| compound | symmetry | functional | remark | result |
|---|---|---|---|---|
| Ir3Rh | I4/mmm | GGA-PBEsol | - | unit cell volume (Z = 2) 111.4 Å³; volume per atom 13.92 Å³ |
| V5RhGa2 | P-4m2 | GGA-PBEsol | - | unit cell volume (8 atoms) 104.9 Å³ |
| GaAl4N5 | I4/m | GGA-PBEsol | - | unit cell volume 170.6 Å³; number of formula units Z 2 |
| Ba2Fe2Rh2BiAs3 | C2 | LDA | - | unit cell volume 415.2 Å³; number of formula units Z 2 |
| MgHgZn2TeSe3 | P1 | r²SCAN | - | unit cell volume 213.0 Å³; number of formula units Z 1 |
| Fe8GaGe | P4/m | r²SCAN | - | unit cell volume (10 atoms) 121.8 Å³; volume per atom 12.18 Å³ |
| ScCrIr4Ga2 | P4/mmm | r²SCAN | - | unit cell volume (8 atoms) 115.4 Å³; volume per atom 14.42 Å³ |
| In12Ga4Rh2O15 | Pmn21 | r²SCAN | - | unit cell volume 989.3 Å³; number of formula units Z 2 |
| Ge4As2Te7 | R3m | r2SCAN+rVV10 | - | unit cell volume (hexagonal axes, Z = 3) 1068 Å³; volume per atom 27.38 Å³ |
| Cm2Ti2O7 | Fd-3m | r²SCAN | - | unit cell volume 1088 Å³; number of atoms in the cell 88 |
| AuSbS | Pmn21 | r²SCAN | doubtful: it relaxed to a cell whose proportions differ from the given one's by over 8% | unit cell volume 150.8 Å³; number of formula units Z 2 |
| Zn2SiO4-V | Imma | GGA-PBEsol | - | unit cell volume (56 atoms) 556.7 Å³ |
| BeTe | F-43m | AFQMC | - | unit cell volume 178.5 Å³; number of formula units Z 4 |
| PbSiC2 | R3m | GGA-PBE | - | unit cell volume (hexagonal axes, Z = 3) 172.5 Å³ |
| Ga2AlAs3 | P3m1 | r²SCAN | - | unit cell volume (Z = 1) 136.8 Å³ |
| Sc4Ni3Cu | P4/mmm | r²SCAN | - | unit cell volume 127.3 Å³; number of formula units Z 1 |
| YAuCuIn | F-43m | r²SCAN | - | unit cell volume (Z = 4) 313.2 Å³; volume per atom 19.58 Å³ |
| TaNbC2 | P-6m2 | GGA-PBE | - | unit cell volume 52.82 Å³; number of formula units Z 1; volume per atom 13.21 Å³ |
| Sc2Ge3 | Immm | r²SCAN | - | unit cell volume (10 atoms) 188.9 Å³ |
| ScSb2S4I | P4/mmm | PET-MAD-S 1.6 (machine-learned potential) | - | unit cell volume (8 atoms) 251.8 Å³ |
| Zr2Si3C5 | R3m | PET-MAD-S 1.6 (machine-learned potential) | - | unit cell volume (hexagonal axes, Z = 3) 382.5 Å³ |
| Al2BP3 | I-4m2 | PET-OMAD-S (machine-learned potential) | - | unit cell volume 206.6 Å³; number of atoms in the cell 12; volume per atom 17.21 Å³ |
| CrTi2O6 | C2/m | r2SCAN+U | - | unit cell volume 364.7 Å³; number of formula units Z 4 |
| CaO3 | Aea2 | MACE-MPA-0+D3(BJ) (machine-learned potential) | - | unit cell volume (16 atoms) 196.1 Å³ |